{"compound": "monoclinic titanium tantalum molybdenum carbide (Ti₂TaMoC₄)", "space_group": "Cm, #8", "method": "DFT-PBEsol", "conventional cell volume (Z = 2) [Å³]": 164.0}
{"compound": "tetragonal Hf-Ti-Nb-Al compound Hf₂TiNbAl₂", "space_group": "P-4m2, #115", "method": "DFT-r2SCAN", "conventional cell volume [Å³]": 113.0, "number of formula units Z": 1}
{"compound": "alpha-CsHF2", "space_group": "I4/mcm", "method": "CHGNet 0.3.0 (machine-learned potential)", "conventional cell volume (Z = 4) [Å³]": 309.4}
{"compound": "monoclinic Ge2 Sc2 Te5", "space_group": "Cm, #8", "method": "r²SCAN+rVV10", "conventional cell volume [Å³]": 3084, "number of formula units Z": 12}
{"compound": "tetragonal Hg2 S1 Se1", "space_group": "I-42d, #122", "method": "TM", "conventional cell volume [Å³]": 441.1, "number of formula units Z": 4}
{"compound": "tetragonal Cr-Re compound Cr₄Re", "space_group": "I4/m, #87", "method": "DFT-r2SCAN", "conventional cell volume (10 atoms) [Å³]": 128.7}
{"compound": "tetragonal barium calcium osmium oxide (Ba₂CaOsO₆)", "space_group": "I4/m, #87", "method": "DFT-PBEsol", "remark": "not the ground state; doubtful: the cell's symmetry or starting geometry may have kept it from a lower structure", "conventional cell volume [Å³]": 286.3, "number of formula units Z": 2}
{"compound": "Ni2AuSn", "space_group": "P4/mmm", "method": "DFT-r2SCAN", "conventional cell volume (4 atoms) [Å³]": 57.80, "volume per atom [Å³]": 14.45}
{"compound": "tetragonal gadolinium indium germanide (Gd₂InGe₂)", "space_group": "P4/mbm, #127", "method": "PBE+U", "conventional cell volume [Å³]": 238.4, "number of formula units Z": 2}
{"compound": "orthorhombic cesium manganese chromium selenide (Cs₂Mn₂CrSe₄)", "space_group": "Ibam, #72", "method": "DFT-HSE06", "conventional cell volume [Å³]": 1115, "number of atoms in the cell": 36}
{"compound": "trigonal Ba2 K2 Ni3 O12 Te1", "space_group": "P-3m1, #164", "method": "r²SCAN+U", "conventional cell volume (Z = 1) [Å³]": 278.4}
{"compound": "monoclinic B10 Na2 O17 Tl2", "space_group": "C2/c, #15", "method": "DFT-r2SCAN", "conventional cell volume (124 atoms) [Å³]": 1488}
{"compound": "orthorhombic magnesium indium hydride (MgInH₅)", "space_group": "Immm, #71", "method": "DFT-PBEsol", "conventional cell volume [Å³]": 167.6, "number of atoms in the cell": 14}
{"compound": "monoclinic Ge2 Mo1 Si2 Ti1", "space_group": "C2, #5", "method": "HSEsol", "conventional cell volume [Å³]": 169.8, "number of atoms in the cell": 12}
{"compound": "tetragonal barium vanadium tin oxide (BaV₂SnO₆)", "space_group": "P4/mmm, #123", "method": "DFT-r2SCAN", "conventional cell volume [Å³]": 118.3, "number of atoms in the cell": 10, "volume per atom [Å³]": 11.83}
{"compound": "rhombohedral scandium aluminum oxide (Sc₃AlO₆)", "space_group": "R3, #146", "method": "DFT-PBEsol", "conventional cell volume (hexagonal axes, 30 atoms) [Å³]": 322.1, "volume per atom [Å³]": 10.74}